DFT results

MoLiRbO4 (P31c), ε_biax = +1% in the (0001) plane, all other strains zero
functional: HSE06+BSE
binding energy of the lowest zero-momentum exciton: 3.227 eV
energy of the first bright exciton: 4.160 eV
index of refraction n at a wavelength of 589 nm accounting for electron-hole attraction: 1.714

SnTiSe4O12 (P-1)
functional: HSE06+BSE
binding energy of the lowest zero-momentum exciton: 1.103 eV
energy of the first bright exciton: 3.510 eV
index of refraction n at a wavelength of 589 nm accounting for electron-hole attraction: 2.115

BaSiS3 (C2/m)
functional: HSE06+BSE
binding energy of the lowest zero-momentum exciton: 0.607 eV
optical reflectivity at a wavelength of 589 nm: 16.31 %
n at 589 nm: 2.355

MgCN2 (R-3m)
functional: HSE06+BSE
binding energy of the lowest zero-momentum exciton: 1.447 eV
index of refraction n at a wavelength of 589 nm accounting for electron-hole attraction: 1.941

VNa2KO4 (I-42m), at 7.5 GPa
functional: HSE06+BSE
binding energy of the lowest zero-momentum exciton: 2.589 eV
energy of the first bright exciton: 3.457 eV
index of refraction n at a wavelength of 589 nm accounting for electron-hole attraction: 1.846

SO2 (P21)
functional: HSE06+BSE
binding energy of the lowest zero-momentum exciton: 4.066 eV
energy of the first bright exciton: 3.485 eV

Mo2S2SeTe, ultrathin sheet, +2.4% equibiaxial in-plane strain
functional: G0W0+BSE
binding energy of the lowest zero-momentum exciton: 0.457 eV
energy of the first bright exciton: 1.642 eV

Sc2PbTiO6 (R3), +2.4% biaxial strain in the (0001) plane
functional: HSE06+BSE
binding energy of the lowest zero-momentum exciton: 0.632 eV
energy of the first bright exciton: 3.284 eV
index of refraction n at a wavelength of 589 nm accounting for electron-hole attraction: 2.471

AgBC4N4 (P-43m)
functional: HSE06+BSE
binding energy of the lowest zero-momentum exciton: 1.888 eV
energy of the first bright exciton: 4.371 eV
strong-absorption edge at α = 10 × 10⁴ cm⁻¹: 4.220 eV
optical reflectivity at a wavelength of 589 nm: 6.131 %
n at 589 nm: 1.658

ScC3O6H3 (R3m), using the YC3O6H3 cell parameters
functional: HSE06+BSE
binding energy of the lowest zero-momentum exciton: 1.479 eV
energy of the first bright exciton: 4.036 eV
index of refraction n at a wavelength of 589 nm accounting for electron-hole attraction: 1.909

LiFeHfSnO6 (R3)
functional: HSE06+BSE
remark: not the ground state
binding energy of the lowest zero-momentum exciton: 0.985 eV
energy of the first bright exciton: 3.543 eV
index of refraction n at a wavelength of 589 nm accounting for electron-hole attraction: 2.104

Mo2ZrO8 (P-3m1)
functional: HSE06+BSE
binding energy of the lowest zero-momentum exciton: 1.238 eV
energy of the first bright exciton: 3.470 eV
index of refraction n at a wavelength of 589 nm accounting for electron-hole attraction: 2.150